Calculated properties

Q: What does HSE give for O_N in O45.45Si36.36N18.18 glass (mean over sites) (remark: this method missed its lab check in oxides; a learned potential made the glass; HSE06 spreads holes too much in silica)?
A: The vertical level position in the gap measured from EV, charge change 0 to +1 is 1.18 eV and the 0 → +1 charge transition level below the conduction band bottom, atoms fixed in the relaxed structure of charge state 0 is 4.31 eV.

Q: What does HSE give for Ga_In in O60In40 glass (mean over sites) (remark: this method missed its lab check; a learned potential made the glass; only 3 of 6 sites gave a value)?
A: The vertical level position in the gap measured from EV, charge change +1 to 0 is 1.99 eV and the +1 → 0 charge transition level below the conduction band bottom, atoms fixed in the relaxed structure of charge state +1 is 0.18 eV.

Q: What does HSE give for Co_La in O60La40 glass (mean over sites) (remark: this method missed its lab check; a learned potential made the glass; only 1 of 6 sites gave a value)?
A: The vertical level position in the gap measured from EV, charge change 0 to +1 is -0.24 eV and the 0 → +1 charge transition level below the conduction band bottom, atoms fixed in the relaxed structure of charge state 0 is 4.90 eV.

Q: What does HSE give for Cd_Ti in O66.67Ti33.33 glass (mean over sites) (remark: this method missed its lab check; a learned potential made the glass; only 2 of 6 sites gave a value)?
A: The vertical level position in the gap measured from EV, charge change -1 to -2 is 2.76 eV and the -1 → -2 charge transition level below the conduction band bottom, atoms fixed in the relaxed structure of charge state -1 is 1.51 eV.

Q: What does HSE give for Rh_Mg in O57.14Al28.57Mg14.29 glass (mean over sites) (remark: this method missed its lab check; a learned potential made the glass; often inside a band)?
A: The vertical level position in the gap measured from EV, charge change +1 to +2 is -0.53 eV, the +1 → +2 charge transition level below the conduction band bottom, atoms fixed in the relaxed structure of charge state +1 is 5.71 eV, the vertical level position in the gap measured from EV, charge change 0 to -1 is 5.43 eV and the 0 → -1 charge transition level below the conduction band bottom, atoms fixed in the relaxed structure of charge state 0 is -0.26 eV.

Q: What does HSE give for Ti_i in O66.67Si33.33 glass (mean over sites) (remark: this method missed its lab check; a learned potential made the glass; HSE06 spreads holes too much in silica; only 3 of 6 sites gave a value)?
A: The vertical level position in the gap measured from EV, charge change +1 to 0 is 7.09 eV and the +1 → 0 charge transition level below the conduction band bottom, atoms fixed in the relaxed structure of charge state +1 is 0.39 eV.